First-principles data

1. monoclinic InSbSe₄ (#10), T = 600 K: r2SCAN+rVV10 median speed (heat carriers along the worst direction) 1.1 km/s, median lifetime (heat carriers along the worst direction) 21 ps
2. trigonal As₂MgO₆ (#162), T = 600 K: DFT-r2SCAN median speed (heat carriers along the best direction) 3.4 km/s, median lifetime (heat carriers along the best direction) 3.7 ps
3. InVO4 (Pnc2), at 300 K: DFT-r2SCAN median speed (heat carriers along the worst direction) 1.9 km/s, median lifetime (heat carriers along the worst direction) 4.8 ps
4. hexagonal aluminium diboride (#191), T = 600 K: DFT-r2SCAN median speed (heat carriers along the worst direction) 7.1 km/s, median lifetime (heat carriers along the worst direction) 1.7 ps
5. triclinic AgFeO₄ (#2), T = 300 K: r2SCAN+U median speed (heat carriers along the best direction) 2.5 km/s, median lifetime (heat carriers along the best direction) 10 ps
6. orthorhombic GaRhS₃ (#62), T = 600 K: DFT-r2SCAN median speed (heat carriers along the best direction) 2.2 km/s, median lifetime (heat carriers along the best direction) 14 ps
7. orthorhombic CaCu₂O₄ (#53), T = 600 K: DFT-r2SCAN median speed (heat carriers along the best direction) 2.3 km/s, median lifetime (heat carriers along the best direction) 3.8 ps
8. orthorhombic CrO₄W (#65), T = 600 K: r2SCAN+U median speed (heat carriers along the best direction) 3.4 km/s, median lifetime (heat carriers along the best direction) 5.3 ps
9. orthorhombic CsF₃OV (#55), T = 300 K: r2SCAN+U median speed (heat carriers) 1.9 km/s
10. CoSF (P2/m), at 300 K: DFT-r2SCAN median speed (heat carriers along the worst direction) 2.0 km/s, median lifetime (heat carriers along the worst direction) 6.4 ps
11. monoclinic protonated hexatitanate (#12), T = 300 K: DFT-r2SCAN median speed (heat carriers along the worst direction) 2.1 km/s
12. monoclinic Cu₂NiO₅Si (#12), T = 300 K: r2SCAN+U median speed (heat carriers along the best direction) 3.3 km/s, median lifetime (heat carriers along the best direction) 19 ps
13. tetragonal AsMn₂PSr (#107), T = 300 K: DFT-r2SCAN median speed (heat carriers along the worst direction) 1.9 km/s, median lifetime (heat carriers along the worst direction) 10 ps
14. BaDy2O4 (Pnma), at 300 K: DFT-r2SCAN median speed (heat carriers along the worst direction) 2.0 km/s, median lifetime (heat carriers along the worst direction) 24 ps
15. triclinic Cu₃Nb₂O₈ (#2), T = 600 K: DFT-r2SCAN median speed (heat carriers along the best direction) 2.1 km/s, median lifetime (heat carriers along the best direction) 1.7 ps
16. 1T-titanium(IV) telluride (#164), T = 600 K: r2SCAN+rVV10 median speed (heat carriers along the worst direction) 0.96 km/s, median lifetime (heat carriers along the worst direction) 25 ps
17. orthorhombic anhydrous cadmium sulfate (#63), T = 300 K: DFT-r2SCAN median speed (heat carriers along the best direction) 2.1 km/s
18. rhombohedral silver tantalate (#161), T = 300 K: DFT-r2SCAN median speed (heat carriers) 2.9 km/s
19. orthorhombic Ba₅In₄S₇Te₄ (#44), T = 600 K: r2SCAN+rVV10 median speed (heat carriers along the best direction) 1.2 km/s, median lifetime (heat carriers along the best direction) 4.7 ps
20. orthorhombic AsGeS (#52), T = 300 K: r2SCAN+rVV10 median speed (heat carriers along the worst direction) 1.3 km/s, median lifetime (heat carriers along the worst direction) 65 ps
21. Nd2Cu(SO4)2(TeO3)2 (P-1), at 600 K: DFT-r2SCAN median speed (heat carriers) 2.3 km/s
22. orthorhombic Ba₂NiS₅Zr (#36), T = 600 K: r2SCAN+rVV10 median speed (heat carriers along the worst direction) 1.6 km/s, median lifetime (heat carriers along the worst direction) 8.2 ps
23. NaTbSe2 (R-3m), at 300 K: r2SCAN+rVV10 median speed (heat carriers along the best direction) 1.4 km/s, median lifetime (heat carriers along the best direction) 12 ps
24. 211 MAX phase vanadium aluminium carbide, T = 600 K: DFT-r2SCAN median speed (heat carriers along the worst direction) 2.2 km/s, median lifetime (heat carriers along the worst direction) 8.4 ps